orthorhombic HfGa2 (space group #65) / MACE-MPA-0 (machine-learned potential) / unit cell volume: 210.7 Å³ / number of atoms in the cell: 12 / volume per atom: 17.56 Å³
Li2ThTe3 (space group C2/m) / HSEsol / unit cell volume (Z = 4): 683.0 Å³